formula	symmetry	case	functional	remark	result
Y8Zn2S	C2/m	-	r2SCAN meta-GGA	-	E above hull 53 meV atom⁻¹; energy of cohesion 4.05 eV per atom; D(E$_F$) 0.55 per eV per atom; unrenormalized Sommerfeld coefficient γ$_0$ 14.2 mJ/(mol K²); crystal density 4.70 g/cm^3
indium gallium oxide InGaO$_3$	No. 148	-	r2SCAN meta-GGA	-	heat capacity C$_v$ at 50 K 12.0 J/(mol K); heat capacity C$_v$ at 100 K 37.0 J/(mol K); heat capacity C$_v$ at 200 K 75.5 J/(mol K); heat capacity C$_v$ at 298 K 96.0 J/(mol K); heat capacity C$_v$ at 600 K 116.0 J/(mol K); heat capacity C$_v$ at 1000 K 121.5 J/(mol K)
Sc$_2$O$_2$S	No. 194	-	r2SCAN meta-GGA	-	heat capacity C$_v$ at 50 K 7.0 J/(mol K); heat capacity C$_v$ at 100 K 34.5 J/(mol K); heat capacity C$_v$ at 200 K 79.0 J/(mol K); heat capacity C$_v$ at 298 K 99.5 J/(mol K); heat capacity C$_v$ at 600 K 117.5 J/(mol K); heat capacity C$_v$ at 1000 K 122.0 J/(mol K)
strontium copper palladium phosphide Sr$_2$CuPd$_3$P$_4$	No. 115	(001)-plane biaxial strain: +1.5%	PBEsol+DMFT	-	electronic specific heat coefficient C$_{el}$/T 10.36 mJ/(mol K²)
lanthanum nickel oxide LaNiO$_2$	No. 123	-	r2SCAN+U	-	vibrational entropy at 50 K 8.4 J/(mol K); vibrational entropy at 100 K 30.8 J/(mol K); vibrational entropy at 200 K 73.2 J/(mol K); vibrational entropy at 298 K 105.6 J/(mol K); vibrational entropy at 600 K 170.0 J/(mol K); vibrational entropy at 1000 K 219.6 J/(mol K)
Mg3Pd12Zn	P4/mmm	-	r2SCAN meta-GGA	-	E above hull 22 meV atom⁻¹; energy of cohesion 3.91 eV per atom; D(E$_F$) 0.95 per eV per atom; unrenormalized Sommerfeld coefficient γ$_0$ 35.7 mJ/(mol K²); crystal density 9.78 g/cm^3
a-Fe$_{0.65}$B$_{0.17}$P$_{0.13}$Zr$_{0.05}$	-	-	r2SCAN meta-GGA	a learned potential made the glass	vibrational entropy at 300 K 3.05 k_B per atom; E$_{ZPE}$ 49.3 meV atom⁻¹
thallium lead vanadium fluoride Tl$_2$PbV$_3$F$_{12}$	No. 12	-	r2SCAN+U	-	E above hull 7 meV atom⁻¹; D(E$_F$) 0.19 per eV per atom; unrenormalized Sommerfeld coefficient γ$_0$ 8.1 mJ/(mol K²); crystal density 5.83 g/cm^3; ΔE$_f$ with SOC -2.768 eV per atom
amorphous Si70Na30 oxide	-	-	r2SCAN+rVV10	a learned potential made the glass	vibrational entropy at 300 K 2.02 k_B per atom; E$_{ZPE}$ 93.9 meV atom⁻¹
Mo-Ni-Pt compound MoNiPt$_2$	No. 59	-	r2SCAN meta-GGA	-	E above hull 10 meV atom⁻¹; energy of cohesion 5.69 eV per atom; D(E$_F$) 0.89 per eV per atom; unrenormalized Sommerfeld coefficient γ$_0$ 8.36 mJ/(mol K²); crystal density 16.09 g/cm^3; ΔE$_f$ with SOC -0.274 eV per atom
A15 Nb$_3$Bi	-	-	DFT (PBEsol)	-	lowest optical phonon frequency at Γ (imaginary shown as negative) 84.44 1/cm; orientation-averaged linear thermal expansion coefficient α$_L$(300 K) 7.679 ×10⁻⁶ K⁻¹; Grüneisen constant γ at 300 K 1.884; isobaric heat capacity C$_p$ at T = 300 K 97.48 J/(mol K); third-law entropy at 298.15 K 136.32 J/(mol K)
Co-Pt-Cu compound Co$_2$Pt$_2$Cu$_3$	No. 12	(001)-plane biaxial strain: +1.5%	PBEsol+DMFT	-	electronic specific heat coefficient C$_{el}$/T 170.24 mJ/(mol K²)
Ta-Ru compound Ta$_3$Ru	No. 225	-	r2SCAN meta-GGA	-	lowest optical phonon frequency at Γ (imaginary shown as negative) 159.9 1/cm; orientation-averaged linear thermal expansion coefficient α$_L$(300 K) 6.039 ×10⁻⁶ K⁻¹; Grüneisen constant γ at 300 K 1.792; isobaric heat capacity C$_p$ at T = 300 K 97.80 J/(mol K); third-law entropy at 298.15 K 138.64 J/(mol K)
titanium manganese nitride Ti$_3$Mn$_3$N	No. 227	double counting: fixed, bands: pbesol, kelvin: 600	PBEsol+DMFT at 600 K with a fixed double counting	-	magnetic-ion character at the poorer band edge in DMFT, set to 0 if gapless or if a wide band determines the gap 0.00 %; electronic heat capacity coefficient by DMFT 18.9 mJ/(mol K²)
Cu2Sb-type MnAlGe	-	-	r2SCAN meta-GGA	-	heat capacity C$_v$ at 50 K 11.1 J/(mol K); heat capacity C$_v$ at 100 K 36.9 J/(mol K); heat capacity C$_v$ at 200 K 60.6 J/(mol K); heat capacity C$_v$ at 298 K 67.8 J/(mol K); heat capacity C$_v$ at 600 K 72.9 J/(mol K); heat capacity C$_v$ at 1000 K 74.1 J/(mol K)
sibirskite (CaBO$_2$(OH))	-	-	r2SCAN meta-GGA	-	heat capacity C$_v$ at 50 K 10.8 J/(mol K); heat capacity C$_v$ at 100 K 35.4 J/(mol K); heat capacity C$_v$ at 200 K 66.0 J/(mol K); heat capacity C$_v$ at 298 K 84.6 J/(mol K); heat capacity C$_v$ at 600 K 115.8 J/(mol K); heat capacity C$_v$ at 1000 K 132.6 J/(mol K)
GeSb$_2$Se$_6$	No. 2	-	PET-MAD, harmonic, at constant volume, on a structure that the potential relaxed and DFT didn't	-	lattice specific heat C$_v$ at 298 K (harmonic phonons, ML potential) 216.0 J/(mol K)
Mg-Zr-Rh compound MgZr$_4$Rh$_5$	No. 123	-	r2SCAN meta-GGA	-	E above hull 61 meV atom⁻¹; energy of cohesion 5.97 eV per atom; D(E$_F$) 0.70 per eV per atom; unrenormalized Sommerfeld coefficient γ$_0$ 16.6 mJ/(mol K²); crystal density 8.73 g/cm^3
Hf3GeO8	I-42m	-	a learned potential, harmonic, at constant volume, without any electrons' part, on a structure that the potential relaxed and DFT didn't	-	lattice specific heat C$_v$ at 298 K (harmonic phonons, ML potential) 217 J/(mol K)
titanium aluminum oxide Ti$_3$Al$_2$O	No. 213	-	r2SCAN, harmonic	-	band-edge frequency ratio f$_{upper}$/f$_{lower}$ of the first phononic bandgap calculated with r2SCAN (1 if no gap exists) 1.02; phonon zero-point energy computed with the r2SCAN functional 55.0 meV atom⁻¹; S$_{vib}$(298 K, r2SCAN) 117.6 J/(mol K)
AgCu$_2$PS$_4$	No. 31	-	r2SCAN meta-GGA	-	heat capacity C$_v$ at 50 K 56.0 J/(mol K); heat capacity C$_v$ at 100 K 105.6 J/(mol K); heat capacity C$_v$ at 200 K 157.6 J/(mol K); heat capacity C$_v$ at 298 K 177.6 J/(mol K); heat capacity C$_v$ at 600 K 193.6 J/(mol K); heat capacity C$_v$ at 1000 K 197.6 J/(mol K)
AuSn with Cu on 1 of 10 Au sites	-	-	r2SCAN meta-GGA	-	relative formation volume ΔV$_f$/V$_{elements}$ 1.47 %; formation energy (E$_{form}$) -0.177 eV/atom; energy relative to the lowest-energy decomposition products 0.0024 eV/atom
yttrium bismuth iron oxide YBiFe$_2$O$_6$	No. 146	-	r2SCAN+U	-	vibrational entropy at 50 K 16 J/(mol K); vibrational entropy at 100 K 55 J/(mol K); vibrational entropy at 200 K 142 J/(mol K); vibrational entropy at 298 K 216 J/(mol K); vibrational entropy at 600 K 371 J/(mol K); vibrational entropy at 1000 K 494 J/(mol K)
Hf-Ni compound Hf$_3$Ni	No. 223	-	r2SCAN meta-GGA	-	E above hull 249 meV atom⁻¹; energy of cohesion 5.94 eV per atom; D(E$_F$) 1.25 per eV per atom; unrenormalized Sommerfeld coefficient γ$_0$ 11.80 mJ/(mol K²); crystal density 13.14 g/cm^3; ΔE$_f$ with SOC -0.002 eV per atom